| Formula | Space group | Theory | Result |
|---|---|---|---|
| sodium platinum hydride Na3PtH4 | Cmcm, No. 63 | r²SCAN | heat capacity at constant volume (50 K) 44.8 J/(mol K); heat capacity at constant volume (100 K) 83.2 J/(mol K); heat capacity at constant volume (200 K) 113.6 J/(mol K); heat capacity at constant volume (298 K) 131.2 J/(mol K); heat capacity at constant volume (600 K) 161.6 J/(mol K); heat capacity at constant volume (1000 K) 180.0 J/(mol K) |
| Hf-Ti-Au compound HfTiAu2 | C2/m, No. 12 | PBEsol+DMFT | γ_el 26.944 mJ/(mol K²) |
| HfNiSi | I4/mmm | PBEsol+DMFT | γ_el 5.811 mJ/(mol K²) |
| La3PtTe2 | I4/mmm | r2SCAN+rVV10 | E_hull 71 meV per atom; cohesive energy E_c 5.54 eV atom⁻¹; DOS(E_F) 0.97 per eV per atom; Sommerfeld parameter γ from the bare DOS at E_F 13.68 mJ/(mol K²); calculated density 7.47 g cm⁻³; formation energy per atom including spin-orbit coupling -1.558 eV atom⁻¹ |